Computed values

| compound | symmetry | theory | result |
|---|---|---|---|
| RuCoNi2Si8 | Cm | GGA-PBEsol | cell volume (Z = 2) 317.7 Å³; volume per atom 13.24 Å³ |
| Mg4HfTiO8 | P2221 | r²SCAN | unit cell volume (28 atoms) 311.9 Å³; volume per atom 11.14 Å³ |
| Hf3ZrTi2N6 | C2/m | SevenNet-0 (machine-learned potential) | volume of the unit cell 269.2 Å³; number of formula units Z 2; volume per atom 11.21 Å³ |
| Pt2AgGa | P4/mmm | PET-OMAD-S (machine-learned potential) | cell volume V 60.31 Å³; number of formula units Z 1; volume per atom 15.08 Å³ |
| CaYNiSi2 | C2/m | r²SCAN | cell volume V 390.4 Å³; number of formula units Z 4 |
| Co2Pt2Ni3 | R-3m | GGA-PBEsol | unit cell volume (hexagonal axes) 253.6 Å³; number of formula units Z 3; volume per atom 12.08 Å³ |
| La4BiO4I | Cmmm | r²SCAN | cell volume 462.4 Å³; number of formula units Z 2 |
| SrGdCuSe2S | Cmcm | r²SCAN | cell volume V (24 atoms) 567.1 Å³ |
| Hf4CN | Cmmm | GGA-PBEsol | cell volume V (12 atoms) 185.6 Å³ |
| Hf15RhSi16 | Cm | r²SCAN | cell volume 1076 Å³; number of atoms in the cell 64 |
| TiSiO4 (titanium orthosilicate) | I-4m2 | PET-OMat-S (machine-learned potential) | cell volume 124.2 Å³; number of formula units Z 2 |
| NiCu2Al6 | P-3m1 | GGA-PBEsol | unit-cell volume (Z = 1) 139.4 Å³ |
| Li2HfN2 | P-3m1 | PET-MAD-S 1.6 (machine-learned potential) | conventional cell volume 49.29 Å³; number of formula units Z 1 |
| RbKNaSb | P-3m1 | r²SCAN | unit cell volume (Z = 2) 316.0 Å³ |
| wurtzite InSb | P63mc | PBE+D3(BJ) | unit cell volume (4 atoms) 140.2 Å³ |
| MgPb2SnTeS3 | Pm | GGA-PBEsol | conventional cell volume 204.2 Å³; number of formula units Z 1 |
| rhombohedral barium titanate | - | PET-MAD-S 1.6 (machine-learned potential) | unit-cell volume (hexagonal axes, 15 atoms) 195.6 Å³; volume per atom 13.04 Å³ |
| MgAl4 | I4/m | r²SCAN | unit-cell volume (Z = 2) 170.5 Å³ |
| SrMgSi4 | P6/mmm | PET-MAD-S 1.6 (machine-learned potential) | conventional cell volume 117.3 Å³; number of formula units Z 1 |
| La4Pb2O | I4/mmm | GGA-PBEsol | unit cell volume (Z = 2) 407.1 Å³; volume per atom 29.08 Å³ |
| ilmenite-type manganese metastannate | R-3 | GGA-PBEsol | cell volume V (hexagonal axes, 30 atoms) 358.9 Å³ |
| BaPbTi2O6 | Pmm2 | MACE-MPA-0+D3(BJ) (machine-learned potential) | unit cell volume (Z = 1) 129.5 Å³ |
| Mg2Pt9Ru | P4/mmm | HSE | volume of the conventional unit cell 179.1 Å³; number of atoms in the cell 12; volume per atom 14.92 Å³ |
| AlB2N3 | P3m1 | r²SCAN | unit cell volume 44.36 Å³; number of atoms in the cell 6 |